Computed values

formula, space group, functional, wavelength (dip in reflectance) [nm], reflectance (dip in reflectance) [%]
Zr6Ir7Ga16, Fm-3m, DFT (r2SCAN), 700, 46